Computed values

With HSE06 hybrid DFT, we obtain for hole-type charge carriers in Tm2O2CN2 in P-3m1 a highest power factor normalised by the relaxation time at 300 K of 19 ×10¹⁰ W/(m K² s), a highest power factor normalised by the relaxation time at 600 K of 37 ×10¹⁰ W/(m K² s) and a highest power factor normalised by the relaxation time at 900 K of 51 ×10¹⁰ W/(m K² s).